Pb2TmSbO6 [R-3], electrons | r2SCAN + spin-orbit coupling | thermopower S with 1e+18 carriers/cm³ at 600 K -591 uV/K | thermopower S with 1e+19 carriers/cm³ at 600 K -394 uV/K | thermopower S with 1e+20 carriers/cm³ at 600 K -205 uV/K | thermopower S with 1e+21 carriers/cm³ at 600 K -67 uV/K
YCoSn(001) surface [Pnma], Y termination above Sn | r2SCAN meta-GGA | Δz of surface Y (positive away from the slab center) -0.37 Å
Na3SbS3 (trisodium thioantimonite) [P213] | r2SCAN meta-GGA | ion-clamped dielectric constant 4.57 | ε_ion 7.11 | refractive index 2.14 | birefringence 0.000 | electronic zero-frequency reflectivity R(0) 0.131 | electronic polarizability 21.1 Å³ per formula unit
YbAgSi [P-62m] | r2SCAN meta-GGA | total magnetic moment per atom 0.15 μB per atom